DFT results

compound, space group, system, functional, remark, result, expt.
Ba₂NdCu₃O₆, P4/mmm, -, DFT-r2SCAN, -, modulus of rigidity 46.1 GPa; Young's modulus 120 GPa; Poisson's ratio σ 0.31; volumetric mass density 6.49 g/cc; bulk modulus B 97.7 GPa; universal anisotropy index (5G_V/GR + KV/KR − 6) 1.3, -
HfTi, Pm-3m, (210) surface, DFT-PBEsol, -, E_vac − EF 3.8 eV, -
Pd3V2S8, P-3m1, -, HSE06 + SOC, -, Seebeck coefficient at zero doping and T = 900 K -166 uV/K, -
TFE (C₂F₄), P2₁/c, pressure: 2 GPa, HSE06+D3, -, lattice parameter a 4.339 angstrom; lattice constant b 5.866 angstrom; cell length c 6.096 angstrom; volumetric mass density 2.436 g/cc; mean nearest-neighbor separation 1.315 angstrom; minimum first-shell coordination distance d_min of F 1.316 angstrom, -
MgZnO2, P-4m2, at 10 GPa, HLE16, -, calculated energy gap 4.2 eV, Mg0.5Zn0.5O (alloy): band gap = 4.5 eV (film)
YAgS2, R-3m, -, r2SCAN+rVV10 shifted to the HSE06 gap, -, lowest photon energy with direct absorption coefficient α_dir ≥ 1 μm⁻¹ 3.79 eV; calculated onset–gap separation (E_onset − E_gap) 0.69 eV; lowest photon energy with direct absorption coefficient α_dir ≥ 10 μm⁻¹ 3.89 eV; 589 nm absorption coefficient due to k-conserving transitions 0.00 per μm; ideal PCE at 0.5 μm absorber thickness (direct transitions only) 0.3 %, -
CoSc₂SbI₂, P3m1, spin-restricted, r2SCAN+rVV10, -, mean atomic volume 28 Å³ per atom, -
LaRu₂AsN, Cmcm, -, DFT-r2SCAN, -, average imaginary part of the interband relative permittivity (800–2500 nm) 36, -
Mg2Rh4In2B, I4/mmm, -, DFT-r2SCAN, -, "optical dielectric constant (real part, 633 nm) -1.7; imaginary dielectric function ε2(633 nm) 13", -
CaY₂GaO, P4/mmm, -, DFT-r2SCAN, -, density of states at the Fermi energy 0.37 per eV per atom, -
YTiB4, P6/mmm, -, DFT-r2SCAN, -, "Drude plasma frequency 5.30 eV; root mean square (RMS) electron velocity on the Fermi surface 6.69 ×10⁵ m/s; resistivity–mean free path product (ρλ) 12.0 ×10⁻¹⁶ Ω m²; ħω_p,min 4.72 eV; plasma frequency along the direction where it is highest 5.56 eV; resistivity–mean free path product along the best axis 11.0 ×10⁻¹⁶ Ω m²", -
Sc₃FeAl₃Ge₂, P-62m, -, DFT-r2SCAN, "The state that began with all its spins parallel has lost its moments, and lies 52 meV per spin above this order in r2SCAN, which is far less than parallel spins do in the model. So its spins don't follow the model, and none of these values can be relied on", mean-field ordering temperature 485 K; asymptotic Curie temperature -570 K; bandwidth of the spin-wave dispersion 152 meV; largest spin-wave velocity 91 km s⁻¹, -
Bi₂O₂(SO₄), C2/c, -, DFT-HSE06, -, "calculated smallest direct band-gap energy Eg,dir 4.33 eV", -
LiCaGaN2, P21/c, at 600 K, DFT-r2SCAN, -, frequency ω at which the normalized cumulative κL of 100 nm grains reaches 50% 90 cm-1; frequency ω at which the normalized cumulative κL of 100 nm grains reaches 90% 232 cm-1, -
Fe5Co, Cmmm, -, r2SCAN+DMFT at 600 K with a fixed double counting, -, "smaller of the magnetic-ion shares of the valence and conduction band edge states in DMFT, taken as 0 when no gap exists or a wide band sets it 0.00 %; average long-lived magnetic moment of the Fe atoms from DMFT 1.86 Bohr magnetons", -
wurtzite GaN, P63mc, Cd on Ga's site next to Si on Ga's site, DFT-HSE06, -, pair binding energy (positive = bound) for Cd_Ga[0] + Si_Ga[+1] -> (Cd_Ga–Si_Ga)[+1] 0.25 eV; pair binding energy (positive = bound) for Cd_Ga[−1] + Si_Ga[+1] -> (Cd_Ga–Si_Ga)[0] 0.62 eV, -